First-principles data

According to r²SCAN, TeSO5 in P-1 has a cell volume of 772.2 Å³ and a number of atoms in the cell of 56.
At the GGA-PBEsol level, magnesium cadmium zinc oxide (MgCdZn₄O₆) in #143 shows a unit cell volume (12 atoms) of 149.9 Å³.
At the r²SCAN level, Y₂Ag₇O₂Br₇Cl₂ in #139 shows a cell volume V (40 atoms) of 904.8 Å³.
At the GGA-PBEsol level, La₂O₂Te in #139 shows a volume of the unit cell of 215.8 Å³ and a number of formula units Z of 2.
According to PET-OMat-S (machine-learned potential), copper bismuth chromium oxide (CuBi₂CrO₆) in #12 (remark: doubtful: it relaxed to a cell whose proportions differ from the given one's by over 8%) has a conventional cell volume (20 atoms) of 257.5 Å³.
According to r²SCAN, fluorite CdF₂ in #225 has a cell volume (Z = 4) of 156.5 Å³.
According to PET-OMAD-S (machine-learned potential), AgSi₂As₃ in #9 has a volume of the unit cell of 528.9 Å³, a number of atoms in the cell of 24 and a volume per atom of 22.04 Å³.
According to r2SCAN+D4, Ce₃Ga₃Ge₂O₁₀S₃ in #190 has a volume of the unit cell of 650.6 Å³, a number of formula units Z of 2 and a volume per atom of 15.49 Å³.
According to PET-OMat-S (machine-learned potential), yttrium iron silicide (YFeSi) in #129 has a conventional cell volume (Z = 2) of 106.1 Å³.
According to r²SCAN, intermetallic Ca₃ZnSn₂ in #123 has a volume of the unit cell of 161.1 Å³ and a number of atoms in the cell of 6.
At the r²SCAN level, TlCuZrS3 in Cmcm shows a unit cell volume of 521.3 Å³, a number of atoms in the cell of 24 and a volume per atom of 21.72 Å³.
At the r²SCAN level, CaCu5-type LaCo₅ in #191 shows a unit cell volume (Z = 1) of 88.50 Å³ and a volume per atom of 14.75 Å³.
At the GGA-PBEsol level, manganese telluride (Mn₂Te₃) in #148 shows a volume of the unit cell (hexagonal axes, Z = 6) of 647.5 Å³ and a volume per atom of 21.58 Å³.
At the DFT-LDA level, Ti2HfCN2 in I4/mmm shows a unit-cell volume of 121.7 Å³ and a number of formula units Z of 2.
At the r²SCAN level, Nb7Te6 in P-1 shows a conventional cell volume (52 atoms) of 1239 Å³ and a volume per atom of 23.83 Å³.
At the r²SCAN level, InAl₂NAs₂ in #156 shows a volume of the unit cell (Z = 1) of 120.8 Å³.
According to r²SCAN, intermetallic GdPd₅ in #65 has a unit-cell volume (12 atoms) of 199.3 Å³.
At the MACE-MPA-0 (machine-learned potential) level, Cu3As in P6322 shows a volume of the conventional unit cell of 122.7 Å³ and a number of atoms in the cell of 8.
According to HSE, EuCuScTe3 in Cmcm has a cell volume (24 atoms) of 663.1 Å³ and a volume per atom of 27.63 Å³.
According to r²SCAN, rhodium tin germanide (Rh₂Sn₆Ge) in #164 has a unit cell volume of 457.7 Å³ and a number of formula units Z of 2.
At the MACE-MPA-0 (machine-learned potential) level, tantalum niobium phosphide (TaNbP₂) in #7 shows a conventional cell volume (8 atoms) of 124.0 Å³.
At the r2SCAN-L level, Ta2PdSb3 in P-4m2 shows a conventional cell volume of 123.4 Å³ and a number of formula units Z of 1.
According to PET-OMat-S (machine-learned potential), titanium platinum nickel silicide (TiPt₂NiSi₄) in #6 has a unit cell volume (Z = 1) of 117.8 Å³.
At the HSE level, ZnSn(BO3)2 in R-3 shows a unit cell volume (hexagonal axes, 30 atoms) of 290.1 Å³.
According to GGA-PBEsol, CdGa4Sb4S in R3m has a unit-cell volume (hexagonal axes) of 834.7 Å³, a number of atoms in the cell of 30 and a volume per atom of 27.82 Å³.
According to BEEF-vdW, ScZn3GaSe6 in R3m has a conventional cell volume (hexagonal axes, Z = 3) of 822.9 Å³ and a volume per atom of 24.94 Å³.
According to r²SCAN, thorium beryllium boride (ThBeB) in #194 has a unit cell volume of 93.24 Å³ and a number of formula units Z of 2.
According to WC, HgCdSSe in P3m1 has a volume of the conventional unit cell (4 atoms) of 109.4 Å³.
According to r²SCAN, YSn3 in P4/mmm has a cell volume (4 atoms) of 103.5 Å³ and a volume per atom of 25.87 Å³.
According to GGA-PBE, CuPO2 in P4mm has a cell volume V (4 atoms) of 42.85 Å³.
According to r²SCAN, Sr2AuP in Fm-3m has a cell volume V of 424.8 Å³ and a number of formula units Z of 4.
At the DFT-LDA level, Sn₂CSi₅ in #35 shows a unit-cell volume (Z = 2) of 318.1 Å³ and a volume per atom of 19.88 Å³.